Within a search for surface states (r²SCAN), chalcopyrite MgSiAs2 (space group I-42d) (remark: may differ on a face or cut of like energy) is found to have a calculated reach of empty surface states into the gap of 0.44 eV, a calculated reach of filled surface states into the gap of 0.00 eV and a calculated part of the gap that surface states fill of 0.44 eV.